Calculated properties

formula	space group	case	theory	δ(Eu) relative to EuF3 [mm/s]
orthorhombic EuNaO4Si	Pnma, #62	151Eu Mössbauer spectrum	DFT-r2SCAN	1.9
K3EuF7	Cm	151Eu Mössbauer spectrum	DFT-r2SCAN	9.8